{"compound": "BAs3O6", "space_group": "P21, monoclinic", "method": "r2SCAN+rVV10", "energy gain on self-trapping of an excess electron [eV]": 0.81, "electron polaron level below the CBM [eV]": 3.21, "EST (electron localised on a metal or metalloid) [eV]": 0.81}